Calculated properties

Crystal; Space group; Theory; Absorption threshold for vertical transitions at α = 1 μm⁻¹ [eV]; Theoretical offset of the absorption onset above the band gap [eV]; Absorption threshold for vertical transitions at α = 10 μm⁻¹ [eV]; Direct contribution to the absorption coefficient at 589 nm [per μm]; Ideal solar cell efficiency for a 0.5 μm thick absorber with direct absorption only [%]
Ba2Be2PuO6; R-3m; r2SCAN shifted to the HSE06 gap; 3.10; 0.00; 5.88; 0.00; 2.8
CsGaSe2-mC64; C2/c; r2SCAN+rVV10 shifted to the HSE06 gap; 3.13; 0.15; 3.62; 0.00; 3.1